First-principles data

Formula	Symmetry	Theory	Remark	Result
Al₂GaAs₂Sb	I4̄m2, No. 119	r²SCAN	-	unit cell volume (12 atoms) 299.6 Å³
VTlCl₃	Pm3̄m, No. 221	HSE	-	unit cell volume (Z = 1) 124.2 Å³
Mg₁₇YBa	R3m, No. 160	LDA	-	unit-cell volume (hexagonal axes) 1355 Å³; number of formula units Z 3
WFe2Ni	I-4m2	SevenNet-l3i5 (machine-learned potential)	-	cell volume V (Z = 2) 96.82 Å³
Co₄Cr₂GeTe	P4/mmm, No. 123	GGA-PBE	-	unit-cell volume (Z = 1) 102.6 Å³
In₂PtPd₃Ca₄	P1, No. 1	r²SCAN	-	unit cell volume (10 atoms) 228.4 Å³
MoSc₂O₅	P2₁/c, No. 14	r²SCAN	-	unit-cell volume (64 atoms) 725.8 Å³; volume per atom 11.34 Å³
GaInCd₂Sc₂C₄	I4̄2m, No. 121	MACE-MPA-0 (machine-learned potential)	-	volume of the conventional unit cell 333.5 Å³; number of formula units Z 2; volume per atom 16.67 Å³
CaAlSi2	P-3m1	r²SCAN	-	unit-cell volume 168.6 Å³; number of formula units Z 2; volume per atom 21.07 Å³
VBaAsO₆	P312, No. 149	SevenNet-0 (machine-learned potential)	-	unit cell volume 129.0 Å³; number of formula units Z 1
NiTb₅Sb₉	P4/n, No. 85	GGA-PBE	-	cell volume 802.5 Å³; number of atoms in the cell 30
AlCuZr₄	P4/mmm, No. 123	PET-OMat-S (machine-learned potential)	-	unit cell volume 121.3 Å³; number of formula units Z 1
Ca₄O₃F₂	C2/m, No. 12	PET-OMAD-S (machine-learned potential)	-	volume of the conventional unit cell (Z = 2) 270.6 Å³; volume per atom 15.03 Å³
Cu₂SrSi	R3̄m, No. 166	r²SCAN	-	unit-cell volume (hexagonal axes, Z = 3) 234.5 Å³
Ga₂ZnMg₂	Fdd2, No. 43	GGA-PBEsol	-	cell volume V 730.4 Å³; number of formula units Z 8
Ge₂N₂O	Cmc2₁, No. 36	LDA	-	volume of the unit cell 265.7 Å³; number of formula units Z 4
V₂NbSi	Ama2, No. 40	r²SCAN	-	unit cell volume 225.7 Å³; number of formula units Z 4; volume per atom 14.10 Å³
Zr₂Hf₂O	P3̄m1, No. 164	r2SCAN+rVV10	-	unit cell volume 92.85 Å³; number of atoms in the cell 5
GaAg₂BS₄	I4̄, No. 82	GGA-PBEsol	-	unit cell volume 292.1 Å³; number of atoms in the cell 16
CsNa2SbSeS3	Cm	r2SCAN+SOC	-	volume of the conventional unit cell 494.7 Å³; number of atoms in the cell 16; volume per atom 30.92 Å³
TiFe2Al	Fm-3m	EAM (force field)	-	cell volume V (16 atoms) 221.4 Å³
NbSrO₂	I4/mmm, No. 139	r²SCAN	-	cell volume (32 atoms) 502.7 Å³; volume per atom 15.71 Å³
SnZrGe	Cmcm, No. 63	r²SCAN	-	unit-cell volume (Z = 4) 251.6 Å³
Bi₂GaZr₃Ta₃	P6̄2m, No. 189	GGA-PBEsol	doubtful: the cell's symmetry or starting geometry may have kept it from a lower structure	conventional cell volume (9 atoms) 184.4 Å³
InAl₃Sb₃As	R3m, No. 160	MACE-MPA-0 (machine-learned potential)	-	unit cell volume (hexagonal axes) 709.3 Å³; number of formula units Z 3; volume per atom 29.55 Å³
Nb3W2	I4/mmm	r2SCAN+SOC	-	conventional cell volume (10 atoms) 170.5 Å³
HfScW2Mo2	Imm2	r²SCAN	-	unit cell volume (12 atoms) 217.7 Å³
ZnAu₂SiS₄	I4̄, No. 82	PBEsol+D3(BJ)	-	unit cell volume (Z = 2) 312.1 Å³
SiSn	Imm2, No. 44	r²SCAN	-	unit cell volume 326.0 Å³; number of formula units Z 6
Au₂Pd₃Zr	Cmmm, No. 65	r²SCAN	-	unit cell volume 198.5 Å³; number of atoms in the cell 12
rhombohedral Bi2Te3	R-3m	r2SCAN+D3(BJ)	-	unit cell volume (hexagonal axes, Z = 3) 524.1 Å³
SnS₂	Pa3̄, No. 205	r²SCAN	-	conventional cell volume 314.8 Å³; number of atoms in the cell 12; volume per atom 26.23 Å³